Calculated properties

According to r²SCAN+rVV10, Ta–Ti–Ge–Nb–O glass (15.2 at.% Ta, 6.7 at.% Ti, 6.1 at.% Ge, 2.4 at.% Nb and 69.6 at.% O) (remark: a learned potential made the glass; this method failed its lab check; its conductivities tend to be low) has a vibrational thermal conductivity at 100 K in the Allen–Feldman model of 0.353 W/m-K, a vibrational thermal conductivity at 150 K in the Allen–Feldman model of 0.473 W/m-K, a vibrational thermal conductivity at 200 K in the Allen–Feldman model of 0.559 W/m-K, a vibrational thermal conductivity at 250 K in the Allen–Feldman model of 0.622 W/m-K, a vibrational thermal conductivity at 400 K in the Allen–Feldman model of 0.733 W/m-K and a vibrational thermal conductivity at 500 K in the Allen–Feldman model of 0.770 W/m-K.
At the r²SCAN+rVV10 level, amorphous Zr61Ti39 oxide (remark: a learned potential made the glass; this method failed its lab check; its conductivities tend to be low) shows a vibrational thermal conductivity at 600 K in the Allen–Feldman model of 1.28 W/m-K.
At the r²SCAN+rVV10 level, amorphous Si69Al20Zr11 oxynitride with 31% N (remark: a learned potential made the glass; this method failed its lab check; its conductivities tend to be low) shows a vibrational thermal conductivity at 100 K in the Allen–Feldman model of 0.439 W/m-K, a vibrational thermal conductivity at 150 K in the Allen–Feldman model of 0.653 W/m-K, a vibrational thermal conductivity at 200 K in the Allen–Feldman model of 0.810 W/m-K, a vibrational thermal conductivity at 250 K in the Allen–Feldman model of 0.926 W/m-K, a vibrational thermal conductivity at 400 K in the Allen–Feldman model of 1.13 W/m-K and a vibrational thermal conductivity at 500 K in the Allen–Feldman model of 1.21 W/m-K.
At the r²SCAN+rVV10 level, Al–Hf–O–N glass (34.3 at.% Al, 9.1 at.% Hf, 30.6 at.% O and 26 at.% N) (remark: a learned potential made the glass; this method failed its lab check; its conductivities tend to be low) shows a vibrational thermal conductivity at 600 K in the Allen–Feldman model of 1.31 W/m-K.